crystal	functional	result
hexagonal Hf(0001)/cubic SiGe(110) junction	r2SCAN+rVV10	minimum distance across the interface d_min 2.54 Å; potential step due to the interface dipole -0.14 eV
P6/mmm TiB2(10-12) on Fm-3m NiO(100)	r2SCAN+rVV10	minimum distance across the interface d_min 1.92 Å; potential step due to the interface dipole -0.40 eV
P63/mmc V2AlC(0001) on P-3m1 ThCu2P2(0001)	r2SCAN+rVV10	minimum distance across the interface d_min 2.39 Å; potential step due to the interface dipole 0.29 eV
cubic TaC(100)/cubic In2O3(100) junction	r2SCAN+rVV10	minimum distance across the interface d_min 1.91 Å; potential step due to the interface dipole -2.00 eV
tetragonal NbAs(001)/cubic Fe(110) junction	r2SCAN+rVV10	minimum distance across the interface d_min 2.56 Å
cubic TiN(100)/hexagonal MoSe2(0001) junction, fit 2	r2SCAN+rVV10	minimum distance across the interface d_min 2.89 Å; potential step due to the interface dipole -1.52 eV
Fm-3m ZrN(100) on Cmc21 Cs2S3(110)	r2SCAN+rVV10	minimum distance across the interface d_min 2.70 Å; potential step due to the interface dipole 0.38 eV
hexagonal Ti2AlC(0001)/cubic CaF2(111) junction	r2SCAN+rVV10	minimum distance across the interface d_min 2.23 Å; potential step due to the interface dipole 2.43 eV
Fm-3m Cu(111) on Pmc21 AlGaN2(010) [wurtzite (10-10)], fit 4	r2SCAN+rVV10	minimum distance across the interface d_min 2.03 Å; potential step due to the interface dipole 0.453 eV
rhombohedral Ga2O3(0001)/rhombohedral AlF3(10-11) junction	r2SCAN+rVV10	minimum distance across the interface d_min 1.84 Å
Pm-3m TmTl(110) on Amm2 La4O4Se3(110)	r2SCAN+rVV10	minimum distance across the interface d_min 2.02 Å; potential step due to the interface dipole 0.03 eV
orthorhombic TiSi(001)/tetragonal PdS(110) junction	r2SCAN+rVV10	minimum distance across the interface d_min 2.14 Å; potential step due to the interface dipole -1.84 eV
rhombohedral KBiS2(10-14)/SiO2(100) [I-42d] junction	r2SCAN+rVV10	minimum distance across the interface d_min 2.09 Å
cubic TiC(100)/rhombohedral InGaZnO4(11-20) junction	r2SCAN+rVV10	minimum distance across the interface d_min 2.00 Å; potential step due to the interface dipole -0.07 eV
hexagonal AuSn(0001)/rhombohedral Ca2PI(0001) junction	r2SCAN+rVV10	minimum distance across the interface d_min 2.60 Å; potential step due to the interface dipole 1.02 eV
TaN(11-20) [P-62m]/cubic ZrIr3(100) junction	r2SCAN+rVV10	minimum distance across the interface d_min 2.02 Å
cubic YNi2(100)/tetragonal NbAs(001) junction	r2SCAN+rVV10	minimum distance across the interface d_min 2.41 Å
hexagonal NbAu2(11-20)/tetragonal Cu2CdGeSe4(001) junction	r2SCAN+rVV10	minimum distance across the interface d_min 2.50 Å; potential step due to the interface dipole 0.236 eV
hexagonal La(0001)/orthorhombic Zn2SnO4(001) [spinel (100)] junction	r2SCAN+rVV10	minimum distance across the interface d_min 2.29 Å; potential step due to the interface dipole -0.507 eV
cubic NdPt2(110)/rhombohedral InF3(01-12) junction	r2SCAN+rVV10	minimum distance across the interface d_min 2.24 Å; potential step due to the interface dipole -1.20 eV
tetragonal Mo2N(001)/cubic PbSe(100) junction	r2SCAN+rVV10	minimum distance across the interface d_min 2.68 Å
P-3m1 Ta2C(01-11) on Fm-3m MgO(100)	r2SCAN+rVV10	minimum distance across the interface d_min 2.16 Å; potential step due to the interface dipole 1.89 eV
hexagonal MoP(10-10)/cubic Bi4Si3O12(100) junction	r2SCAN+rVV10	minimum distance across the interface d_min 1.62 Å; potential step due to the interface dipole 0.86 eV
cubic YPt3(111)/rhombohedral Ga2O3(0001) junction	r2SCAN+rVV10	minimum distance across the interface d_min 2.36 Å; potential step due to the interface dipole 0.19 eV
cubic VFeSb(110)/orthorhombic Sr2In2O5(100) junction	r2SCAN+rVV10	minimum distance across the interface d_min 1.76 Å
monoclinic Pt3Si(10-1)/tetragonal Mg2NF(101) junction	r2SCAN+rVV10	minimum distance across the interface d_min 1.72 Å; potential step due to the interface dipole 2.36 eV
hexagonal Ni3N(0001)/cubic CdO(100) junction	r2SCAN+rVV10	minimum distance across the interface d_min 1.99 Å; potential step due to the interface dipole 1.51 eV
tetragonal Gd2BiO2(101)/rhombohedral TeO3(11-20) junction	r2SCAN+rVV10	minimum distance across the interface d_min 2.05 Å; potential step due to the interface dipole -4.44 eV
cubic Rh(100)/monoclinic Ca3V2O8(100) junction	r2SCAN+rVV10	minimum distance across the interface d_min 2.10 Å; potential step due to the interface dipole 1.15 eV
cubic TaC(100)/cubic AlAs(110) junction	r2SCAN+rVV10	minimum distance across the interface d_min 2.22 Å; potential step due to the interface dipole -1.09 eV
cubic Al(100)/tetragonal AgLaOS(102) junction	r2SCAN+rVV10	minimum distance across the interface d_min 1.79 Å; potential step due to the interface dipole 0.883 eV
Fm-3m Fe3Al(111) on P63/mmc SrIn2P2(0001)	r2SCAN+rVV10	minimum distance across the interface d_min 2.45 Å; potential step due to the interface dipole -0.32 eV